First-principles data

Crystal, Functional, PLD [Å]
[Mg(SiF6)(pyrazine)2]_n (ε = +1%), r2SCAN-D4 geometry with van der Waals radii, 3.60